Computed values

r2SCAN with HSE06 band edges run on CaAl2O4 (P21/m), Ca vacancy, in the growth that favours it most finished: defect formation energy at the valence band maximum (q = +1) = 4.45 eV, defect formation energy at the valence band maximum (q = -1) = 4.81 eV, defect formation energy at the valence band maximum (q = -2) = 6.65 eV